{"compound": "Rh3Zn5", "space_group": "Cmmm, no. 65", "method": "PBEsol", "softest optical mode frequency at q = 0 (negative if unstable) [cm^-1]": 64.41}
{"compound": "V5Co", "space_group": "Cmmm, no. 65", "method": "r2SCAN", "T_Curie [K]": 180, "mean-field ordering temperature [K]": 248, "ΘCW [K]": 151, "magnon bandwidth [meV]": 221}
{"compound": "V4Rh5Cu", "space_group": "P4/mmm, no. 123", "method": "r2SCAN", "mean atomic volume [Å^3/atom]": 13.4}
{"compound": "Co5Ni", "space_group": "Cm", "method": "r2SCAN", "second-order elastic constant C46 [GPa]": -15.3}
{"compound": "Li2CaSiO4", "space_group": "I-42m", "method": "TASK", "calculated TASK lowest direct band gap minus fundamental band gap [eV]": 0.08}
{"compound": "amorphous As–Te–Se (14 at.% As, 27 at.% Te and 59 at.% Se)", "method": "r²SCAN+rVV10", "remark": "a learned potential made the glass", "average Born effective charge of As [e]": 1.75, "average Born effective charge of Se [e]": -0.84, "average Born effective charge of Te [e]": 0.95}
{"compound": "YAgSn", "space_group": "P4/nmm, no. 129", "method": "r2SCAN", "mean atomic volume [Å^3/atom]": 24.1}
{"compound": "MgHg3Se4", "space_group": "I-42m", "method": "PET-MAD-S 1.6+D3(BJ) (machine-learned potential)", "Hill shear modulus [GPa]": 13.10, "VRH-averaged elastic modulus E [GPa]": 36.07, "C11 [GPa]": 57.92, "C12 [GPa]": 44.15, "C13 [GPa]": 44.16, "C33 [GPa]": 58.30}
{"compound": "ScZr", "space_group": "Cmcm, no. 63", "method": "r2SCAN", "interband ε2 at 0.5 eV": 28, "interband ε2 at 0.75 eV": 30, "interband ε2 at 1 eV": 29, "interband ε2 at 1.25 eV": 26, "interband ε2 at 1.5 eV": 28, "interband ε2 at 2 eV": 30}
{"compound": "Au2Al", "space_group": "C2/m", "method": "HSE06", "formation energy [eV per atom]": -0.29, "experiment": "Au2Al (γ): formation enthalpy -104.7 kJ/mol"}
{"compound": "tin(II) iodide (SnI2)", "space_group": "C2/m, no. 12", "system": "electrons in the conduction band", "method": "HSE06 + spin-orbit coupling", "Seebeck coefficient at 600 K and a carrier concentration of 1e+18 cm⁻³ [μV/K]": -527, "Seebeck coefficient at 600 K and a carrier concentration of 1e+19 cm⁻³ [μV/K]": -334, "Seebeck coefficient at 600 K and a carrier concentration of 1e+20 cm⁻³ [μV/K]": -179, "Seebeck coefficient at 600 K and a carrier concentration of 1e+21 cm⁻³ [μV/K]": -55}
{"compound": "Mg2PdAl6", "space_group": "P-3m1", "method": "r2SCAN", "real part ε1 of the complex permittivity for 633 nm light": -17, "imaginary dielectric function ε2(633 nm)": 30}
{"compound": "InNb3O9", "space_group": "P21", "method": "r2SCAN", "conduction-band effective mass [m₀]": 1.20}
{"compound": "Y3Co2Ge7", "space_group": "Cmmm, no. 65", "method": "r2SCAN", "mean ε2 over 800–2500 nm (interband only, no Drude term)": 29}
{"compound": "Ba2RuIrSi2", "space_group": "P-4m2, no. 115", "system": "99Ru Mössbauer resonance", "method": "r²SCAN+rVV10", "Ru Mössbauer shift δ (w.r.t. Ru metal) [mm/s]": -0.35, "quadrupole coupling eQV_zz at the Ru site [mm/s]": 0.42, "main component Vzz of the EFG tensor at Ru [×10²¹ V/m²]": 5.36, "(Vxx − Vyy)/Vzz at the Ru site": 0.00}
{"compound": "Mo(110) on SrO(001) (rock salt structure)", "method": "r²SCAN+rVV10", "remark": "this method failed a lab check: a work of adhesion's change between two substrates", "interface separation energy [J/m2]": 1.20, "W_adh (upper limit 2 × metal surface energy) [J/m2]": 1.20, "θc [deg]": 130}
{"compound": "Ba3InTc2O9", "space_group": "P63/mmc, no. 194", "method": "r2SCAN", "minimum technetium–oxygen bond distance d_min [angstrom]": 1.95, "minimum indium–oxygen bond distance d_min [angstrom]": 2.14, "minimum barium–oxygen bond distance d_min [angstrom]": 2.85}
{"compound": "F-43m HoNiSb(110)/P-43m Cu3TaS4(110) heterojunction", "method": "r²SCAN+rVV10 with HSE06 band edges", "remark": "4f levels left out", "band offset VBM(film) − VBM(substrate) [eV]": 1.41, "band offset CBM(film) − CBM(substrate) [eV]": -1.03}
{"compound": "Sc2O2S", "space_group": "P63/mmc", "system": "holes", "method": "r²SCAN + spin-orbit coupling", "maximum S²σ/τ at room temperature [×10¹⁰ W/(m K² s)]": 13, "maximum S²σ/τ at 600 K [×10¹⁰ W/(m K² s)]": 32, "maximum S²σ/τ at 900 K [×10¹⁰ W/(m K² s)]": 49}
{"compound": "delafossite AgScO2(01-15)", "space_group": "R-3m, no. 166", "system": "a half layer of Ag termination above O, from the bulk band edges", "method": "r2SCAN", "surface electron affinity (EA) [eV]": 2.52}
{"compound": "IrPd2Al3", "space_group": "P4/mmm, no. 123", "method": "r2SCAN", "unscreened intraband plasma energy [eV]": 6.08, "minimum Drude plasma frequency over polarization directions [eV]": 5.89, "lowest plasmon frequency [eV]": 19.36, "plasmonic figure of merit −ε′/ε″ at 633 nm": 0.60, "αs (opaque sample) [%]": 38, "visible transmittance T_vis at a film thickness of 10 nm [%]": 49}
{"compound": "GeSbTe3", "space_group": "R-3", "system": "at 600 K", "method": "r²SCAN+rVV10", "frequency ω at which the normalized cumulative κL reaches 50% [cm^-1]": 25, "frequency ω at which the normalized cumulative κL reaches 90% [cm^-1]": 59}
{"compound": "amorphous NbHfTeOx (Nb:Hf:Te = 60:33:7)", "method": "r²SCAN+rVV10", "remark": "a learned potential made the glass", "average Born effective charge of Hf [e]": 5.52, "average Born effective charge of Nb [e]": 5.96, "average Born effective charge of O [e]": -2.49, "average Born effective charge of Te [e]": 4.52}
{"compound": "Zr2TaB6", "space_group": "P6/mmm, no. 191", "method": "r2SCAN", "absolute value of the nuclear quadrupole coupling constant of tantalum [MHz]": 1043, "highest pure quadrupole resonance frequency of tantalum [MHz]": 224, "main component Vzz of the EFG tensor at B [×10²¹ V/m²]": -0.23, "(Vxx − Vyy)/Vzz at the B site": 0.35, "absolute value of the nuclear quadrupole coupling constant of boron [MHz]": 0.222, "highest pure quadrupole resonance frequency of boron [MHz]": 0.113}
{"compound": "La2CuS4(001)", "space_group": "P21/c, no. 14", "system": "S termination above Cu, from the bulk band edges", "method": "r2SCAN", "surface IP [eV]": 5.79}
{"compound": "In2Al4As5Bi", "space_group": "P3m1, no. 156", "method": "r2SCAN", "remark": "doubtful: the gap is so narrow that the bands may be inverted", "reciprocal of the direction-averaged inverse hole effective mass [m₀]": 0.160}
{"compound": "IGZO (InGaZnO4)", "space_group": "P2/m, no. 10", "system": "Si_Ga-V_Zn associate, ordered arrangement of the alloy atoms", "method": "PBE0", "pairing energy for Si_Ga (q = +1) + V_Zn (q = -2) -> (Si_Ga-V_Zn) (q = -1) (positive if bound) [eV]": 0.93}
{"compound": "InBS2", "space_group": "R-3m, no. 166", "method": "r2SCAN", "second-order elastic constant C11 [GPa]": 53.9, "second-order elastic constant C12 [GPa]": 10.1, "second-order elastic constant C13 [GPa]": 5.8, "second-order elastic constant C33 [GPa]": 32.7, "second-order elastic constant C44 [GPa]": 4.5, "second-order elastic constant C14 [GPa]": -2.8}
{"compound": "LiAl2Te3I", "space_group": "Pma2", "method": "r²SCAN+rVV10", "K0 [GPa]": 26}
{"compound": "Tl3Mg2ZnF9", "space_group": "P-3m1, no. 164", "method": "r2SCAN", "n(Tl 6s) per atom summed over filled states": 1.9, "occupied Tl 6s band centre relative to the VBM [eV]": -1.88, "n(Tl 6p) per atom summed over filled states": 0.5, "occupied Tl 6p band centre relative to the VBM [eV]": -3.64, "n(Zn 3d) per atom summed over filled states": 10, "occupied Zn 3d band centre relative to the VBM [eV]": -4.13}
{"compound": "Co4Ni3(0001)", "space_group": "P63/m, no. 176", "system": "5.9 Å thick film", "method": "HSEsol", "WF [eV]": 4.77}
{"compound": "La2PtCuSn4", "space_group": "Amm2, no. 38", "method": "r2SCAN", "La-5d N(EF) per eV per La atom": 0.45, "La-4f N(EF) per eV per La atom": 0.086, "Pt-5d N(EF) per eV per Pt atom": 0.17, "Cu-3d N(EF) per eV per Cu atom": 0.076, "Sn-5s N(EF) per eV per Sn atom": 0.034, "Sn-5p N(EF) per eV per Sn atom": 0.20}